formula & symmetry & theory & magnetic moment per formula unit [μB] \\
\hline
MnGa15As15Te & R3m & r²SCAN & 0.00 \\
cubic Fe$_{6}$InAlH$_{2}$ & #225 & r²SCAN & 15.09 \\